DFT results

formula & symmetry & theory & result \\
\hline
Ba3P3O10Cl & Pca21 & vdW-DF2 & calculated direct gap Eg^dir 4.85 eV \\
SrUZrS6 & P-31c & r2SCAN+rVV10 & average net Bader charge per Sr atom 1.60 e; average net Bader charge per U atom 2.20 e; average net Bader charge per Zr atom 2.20 e; average net Bader charge per S atom -1.00 e \\